Simulation summary

- Cs2CuNiCl6 (I4/mmm): r2SCAN+U+rVV10 energy separation to the next valence band of the same spin 0.19 eV
- FrCoF6 (P-1): r2SCAN+U distance between the nearest cobalt and fluorine atoms 1.74 Å, distance between the nearest francium and fluorine atoms 3.13 Å